TiSe$_{2}$S (P2$_{1}$/m, monoclinic); r²SCAN; unit cell volume (Z = 2) 181.6 Å³; volume per atom 22.70 Å³